Computed values

Compound & Symmetry & Theory & Result \\
\hline
ZrNbC2 (zirconium niobium carbide) & P-3m1, no. 164 & vdW-DF-cx & unit-cell volume 143.3 Å³; number of atoms in the cell 12; volume per atom 11.94 Å³ \\
Y2FeS4 (yttrium iron sulfide) & P-1, no. 2 & r2SCAN+rVV10 & unit-cell volume (70 atoms) 1426 Å³ \\
Hf2RhZn & P4/mmm & r2SCAN & unit-cell volume 70.00 Å³; number of formula units Z 1 \\
rock salt CdS & - & PBE+D3(BJ) & unit-cell volume (Z = 4) 158.6 Å³; volume per atom 19.83 Å³ \\
Y6Ni2Ga intermetallic & Immm, no. 71 & r2SCAN & unit-cell volume (Z = 4) 893.5 Å³; volume per atom 24.82 Å³ \\
Hg4SeTe3 & R-3m & SevenNet-0 (machine-learned potential) & unit-cell volume (hexagonal axes) 670.5 Å³; number of formula units Z 3 \\
TaReSe4 (tantalum rhenium selenide) & P-6m2, no. 187 & PBE+D3(BJ) & unit-cell volume 122.1 Å³; number of atoms in the cell 6 \\
AgTaO3 & R-3c & PBEsol & unit-cell volume (hexagonal axes) 359.1 Å³; number of formula units Z 6; volume per atom 11.97 Å³ \\
CuZr intermetallic & Cmcm, no. 63 & SevenNet-0 (machine-learned potential) & unit-cell volume (Z = 4) 141.1 Å³ \\
Cu3Mn2O8 (copper manganese oxide) & P-1, no. 2 & r2SCAN+U & unit-cell volume (13 atoms) 150.7 Å³ \\
VCrB4 (vanadium chromium boride) & Immm, no. 71 & r2SCAN & unit-cell volume (12 atoms) 94.44 Å³; volume per atom 7.870 Å³ \\
BaFe2Se4 (barium iron selenide) & I422, no. 97 & r2SCAN & unit-cell volume 393.4 Å³; number of atoms in the cell 14; volume per atom 28.10 Å³ \\
EuLa3Pt5As8 & Amm2 & PBE+U & unit-cell volume 751.4 Å³; number of formula units Z 2; volume per atom 22.10 Å³ \\
Fe2MnGa & P4/mmm & r2SCAN & unit-cell volume 50.44 Å³; number of formula units Z 1; volume per atom 12.61 Å³ \\
ZnAl2I8 (zinc aluminum iodide) & C2/m, no. 12 & r2SCAN+rVV10 & unit-cell volume 847.9 Å³; number of atoms in the cell 22 \\
WMo3C4 (tungsten molybdenum carbide) & Pmm2, no. 25 & r2SCAN+SOC & unit-cell volume 82.86 Å³; number of formula units Z 1 \\